DFT results

crystal  symmetry  functional  fraction of the phonon thermal conductivity carried by interband tunneling at 300 K (r2SCAN BTE) [%]  lattice thermal conductivity anisotropy ratio κ_max/κ_min at 300 K (BTE, r2SCAN)  smallest principal value of the lattice thermal conductivity tensor at 300 K from the Boltzmann transport equation with r²SCAN [W/(m K)]  average frequency-normalised phonon linewidth at 300 K (Boltzmann transport, r2SCAN) [%]  average lattice thermal conductivity at 300 K (r2SCAN+rVV10) [W/(m K)]
MgSnN2  R-3m  Boltzmann equation in r2SCAN+rVV10  1.31  1.30  16.05  1.87  19.2
Sr4SiAs4  P-43n  Boltzmann equation in r2SCAN+rVV10  20.70  1.00  2.24  1.17  2.2